Computed values

compound & symmetry & case & theory & remark & result \\
\hline
ZrTiSi$_{2}$ & P2$_{1}$/m & - & r²SCAN & - & Zr 4d electron count per atom (filled states) 3.4; zirconium 4d band centre (filled states only, Fermi level at zero) -2.50 eV; Ti 3d electron count per atom (filled states) 3.0; titanium 3d band centre (filled states only, Fermi level at zero) -1.87 eV; Si 3p electron count per atom (filled states) 2.9; silicon 3p band centre (filled states only, Fermi level at zero) -3.82 eV \\
SrLa$_{2}$TeO$_{7}$ & P2$_{1}$/c & - & r²SCAN & - & compression modulus 101 GPa \\
CaPd$_{2}$Ag$_{4}$ & I4/mmm & - & r²SCAN & - & Pd 4d electron count per atom (filled states) 9.5; palladium 4d band centre (filled states only, Fermi level at zero) -2.29 eV; Ag 4d electron count per atom (filled states) 9.9; silver 4d band centre (filled states only, Fermi level at zero) -4.86 eV \\
Na$_{3}$Rh$_{3}$TiS$_{8}$ & R$\bar{3}$m & - & r²SCAN & - & m$_{e}$* (DOS) 2.1 m₀; N$_{c}$ at room temperature 7.5e+19 cm^-3; energy separation to the next conduction band 0.43 eV; m$_{h}$ 2.5 m₀; density of states effective mass of holes 5.5 m₀; valence band effective density of states N$_{v}$ at room temperature 3.2e+20 cm^-3 \\
KCrOsO$_{6}$ & P312 & - & r²SCAN & - & hull distance 99 meV atom⁻¹; cohesive energy 4.87 eV atom⁻¹; theoretical density 4.74 g/cc; DFT+SOC formation energy -1.589 eV atom⁻¹ \\
Sc8Ge3Te4Se & R-3m & - & r²SCAN & - & volume per atom 23.2 A^3/atom \\
CuInSiS$_{4}$ & I$\bar{4}$ & - & r²SCAN & - & average atomic basin volume of copper from Bader analysis 14.1 Å3; average atomic basin volume of indium from Bader analysis 18.6 Å3; average atomic basin volume of silicon from Bader analysis 5.8 Å3; average atomic basin volume of sulfur from Bader analysis 28.5 Å3 \\
(110)-oriented cadmium tin phosphide chalcopyrite surface & - & CdSnP$_{2}$-terminated, with CdSnP$_{2}$ beneath, from the bulk band edges & r2SCAN+rVV10 & - & surface ionization potential (IP) 5.36 eV \\
Si$_{2}$CSn & Ama2 & - & PBEsol & - & enthalpy of formation 0.42 eV atom⁻¹ \\
zinc orthostannate & R$\bar{3}$ & - & HSE06 & - & computed band-gap energy 2.87 eV \\
InSn & Fddd & - & PBEsol & - & mean density of states in a window of roughly ±0.4 eV centred on E$_{F}$ 0.501 states/eV per atom \\
Pd$_{2}$RhSb & P4/mmm & - & r²SCAN & - & Drude plasma energy ħΩ_p 2.51 eV; v$_{F}$,rms 3.56 ×10⁵ m/s; figure of merit ρ$_{0λ}$ 28.6 ×10⁻¹⁶ Ω m²; minimum plasma energy ħω_p 2.35 eV; highest plasma frequency ω$_{p}$ in any direction 2.59 eV; resistivity–mean free path product along the best axis 28.3 ×10⁻¹⁶ Ω m² \\
B2 PrHg (110) contact to triclinic HfZrO$_{4}$ (001) [baddeleyite (001)] & - & - & r2SCAN+rVV10 with HSE06 band edges & this method failed a lab check: a barrier's change between two metals on one substrate; 4f levels left out & n-SBH 0.69 eV; p-SBH 4.68 eV \\
SnMoO4 & I41md & - & r2SCAN+U and HSE06 & - & longitudinal piezoelectric e constant maximised over direction 0.38 C/m2; maximum longitudinal piezoelectric strain coefficient 2.3 pC/N; maximum piezoelectric strain constant in shear 5.8 pC/N; absolute hydrostatic piezoelectric constant d$_{h}$ 0.2 pC/N; largest longitudinal open-circuit electric field per unit uniaxial stress 14.6 mV m/N; maximum thickness-mode electromechanical coupling coefficient k_t² 0.3 % \\
HgInNpI$_{6}$ & P312 & - & r2SCAN+U & - & volume magnetization μ$_{0M}$ 0.099 T \\
BaSrLu2Se6 & Cm & - & r²SCAN & - & static dielectric constant ε$_{0}$ 12.6 \\